DFT results

We ran r²SCAN+rVV10 on CsAl(NH₂)₄ (P4/n, no. 85) and found that its heat capacity C_v at 50 K is 46 J/(mol K), its heat capacity C_v at 100 K is 83 J/(mol K), its heat capacity C_v at 200 K is 139 J/(mol K), its heat capacity C_v at 298 K is 179 J/(mol K), its heat capacity C_v at 600 K is 238 J/(mol K) and its heat capacity C_v at 1000 K is 273 J/(mol K).
When Hf₂Zn₃Ga₃ (Pmmm, no. 47) is calculated with DFT (r2SCAN), the ΔE_hull is 0.0 meV per atom, the cohesive energy per atom is 3.63 eV/atom, the DOS(E_F) is 0.22 per eV per atom, the Sommerfeld parameter γ from the bare DOS at E_F is 4.16 mJ/(mol K²), the D_calc is 9.86 g/cm³ and the formation enthalpy with spin-orbit coupling is -0.417 eV/atom.
When LaRhC₂ (Cc, no. 9) is calculated with DFT (r2SCAN), the ΔE_hull is 0.0 meV per atom, the cohesive energy per atom is 6.60 eV/atom, the DOS(E_F) is 0.07 per eV per atom, the Sommerfeld parameter γ from the bare DOS at E_F is 0.68 mJ/(mol K²) and the D_calc is 7.27 g/cm³.
When Pa₂Co₄GaP₃ (P4̄m2, no. 115) is calculated with DFT (r2SCAN), the ΔE_hull is 0.0 meV per atom, the cohesive energy per atom is 5.34 eV/atom, the DOS(E_F) is 0.37 per eV per atom, the Sommerfeld parameter γ from the bare DOS at E_F is 8.7 mJ/(mol K²), the D_calc is 10.11 g/cm³ and the formation enthalpy with spin-orbit coupling is -0.889 eV/atom.